Q: What does Stillinger-Weber (force field) give for rhombohedral ordered Cd₀.₆Zn₀.₄Se₀.₄Te₀.₆ [#160]?
A: The volume is 29.2 Å³/atom.

Task: estimate the r2SCAN result for rhombohedral Hf₈CN₄ [#166] (remark: metallic, and in good metals electrons carry most of the heat).
Answer: bulk over shear modulus 1.97, longitudinal sound speed 5.09 km/s, transverse sound speed 2.80 km/s, mean sound speed 3.12 km/s, Debye temperature 382 K and minimum lattice thermal conductivity 1.0 W/(m K)

Task: estimate the r2SCAN+rVV10 result for orthorhombic ScAlN₂ (100) [wurtzite (11-20)] with an α2-Ti₃Al (0001) overlayer (remark: this method failed a lab check: work of separation).
Answer: work of separation 3.30 J/m²

Task: estimate the r2SCAN result for KSmB12 [Fm-3m] (remark: 4f levels left out).
Answer: theoretical band gap 0.00 eV